When CsBrF6 (space group R-3) (gap: own, wavelength: 589, thickness: 500) is calculated with r2SCAN+rVV10 with independent particles and r2SCAN+rVV10's gap, at long wavelengths, the zero-frequency IPA refractive index n(0) is 1.80 and the zero-frequency birefringence at the independent-particle level is 0.003.